Calculated properties

DFT-r2SCAN run on monoclinic Ba3Pd2Cu2 [C2/m, No. 12], (010) surface plane, thickness t = 6.6 Å finished: calculated band gap = 0.0 eV